| Compound | Space group | Theory | Result |
|---|---|---|---|
| SnGeTe2 | Pmc21 | r2SCAN+rVV10 | conventional cell volume 241.8 Å³; number of formula units Z 2 |
| CsRbBi₂S₄ | No. 5 | PET-OMat-S (machine-learned potential) | cell volume 602.9 Å³; number of formula units Z 2; volume per atom 37.68 Å³ |
| langasite-type Ba₃Ga₃NbSi₂O₁₄ | - | hybrid DFT (HSE06) | volume of the unit cell (Z = 1) 328.7 Å³ |
| Al₃B₂As₅ | No. 44 | DFT-PBEsol | unit cell volume 377.3 Å³; number of formula units Z 2 |
| ordered InSe₀.₈₇₅S₀.₁₂₅ | No. 6 | r2SCAN+D3(BJ) | conventional cell volume 466.8 Å³; number of atoms in the cell 16 |
| shandite-type Ni3Sn2S2 | R-3m | rev-vdW-DF2 | volume of the conventional unit cell (hexagonal axes) 358.4 Å³; number of atoms in the cell 21 |
| AgSc₄AlSe₈ | No. 111 | DFT-PBEsol | unit cell volume 384.9 Å³; number of atoms in the cell 14 |
| NiBiTe | No. 156 | r2SCAN+rVV10 | unit-cell volume 70.75 Å³; number of atoms in the cell 3 |
| La₃S₄ | No. 220 | DFT (r2SCAN) | volume of the unit cell (Z = 4) 671.7 Å³; volume per atom 23.99 Å³ |
| BaSnWO₆ | No. 149 | LDA+U | volume of the unit cell (Z = 1) 137.4 Å³ |
| Ba₅Au₂Sn | No. 140 | DFT (r2SCAN) | unit cell volume 1266 Å³; number of atoms in the cell 32 |
| Mg₂Pt₃Ge | No. 166 | DFT (r2SCAN) | unit cell volume (hexagonal axes, 18 atoms) 298.8 Å³ |
| rock-salt PbSe | Fm-3m | MACE-MPA-0 (machine-learned potential) | cell volume V (Z = 4) 241.7 Å³ |
| Rb₂TeO₃ | No. 150 | PET-OMAD-S (machine-learned potential) | volume of the conventional unit cell (Z = 2) 276.5 Å³; volume per atom 23.04 Å³ |
| PtPdGeSi | Pmn21 | MACE-MPA-0 (machine-learned potential) | cell volume (8 atoms) 126.3 Å³; volume per atom 15.79 Å³ |
| K2MgCl4 | I4/mmm | DFT (r2SCAN) | conventional cell volume (14 atoms) 378.2 Å³ |
| Sc2InGaN4 | Pmm2 | DFT-PBEsol | conventional cell volume (8 atoms) 89.27 Å³ |
| hexagonal YSi₂ | - | vdW-DF2 | conventional cell volume 62.47 Å³; number of formula units Z 1 |
| Nb₄Mn₃Ru | No. 47 | DFT (r2SCAN) | conventional cell volume (8 atoms) 117.0 Å³ |
| W₃Nb₃Pt₂ | No. 25 | PET-OMat-S (machine-learned potential) | unit-cell volume 134.0 Å³; number of atoms in the cell 8 |
| BiSc3Ge6Te12 | P-1 | DFT (r2SCAN) | unit-cell volume (Z = 1) 661.8 Å³ |
| TaMo₂ | No. 69 | MACE-MPA-0 (machine-learned potential) | unit-cell volume (Z = 4) 197.9 Å³ |
| CdCl₂ | No. 166 | MACE-MPA-0+D3(BJ) (machine-learned potential) | conventional cell volume (hexagonal axes, 9 atoms) 222.7 Å³ |
| YCuSe2 | P3m1 | DFT (r2SCAN) | conventional cell volume 92.36 Å³; number of formula units Z 1; volume per atom 23.09 Å³ |
| K₈Ag₈Mg₈HfSn₇O₃₂ | No. 1 | r2SCAN+rVV10 | cell volume V (Z = 1) 849.9 Å³ |
| Zr2TcFe3 | P63/mmc | DFT (r2SCAN) | unit-cell volume (Z = 2) 184.4 Å³ |
| LiSc2AuO2Te2 | P-4m2 | DFT (r2SCAN) | unit-cell volume (Z = 1) 143.2 Å³ |
| Al₆P₂As₃Sb | No. 8 | DFT-PBE | unit cell volume (24 atoms) 565.1 Å³; volume per atom 23.55 Å³ |
| K2TiP2 | Ibam | HSEsol | volume of the conventional unit cell 568.8 Å³; number of formula units Z 4 |
| Pt₄SeS₃ | No. 115 | r2SCAN+rVV10 | unit-cell volume 153.1 Å³; number of formula units Z 1 |
| Hf2ZrAlC4 | Pmmm | DFT (r2SCAN) | unit cell volume (Z = 1) 97.00 Å³ |
| HfSnNO | No. 160 | MACE-MPA-0 (machine-learned potential) | unit cell volume (hexagonal axes) 221.4 Å³; number of atoms in the cell 12; volume per atom 18.45 Å³ |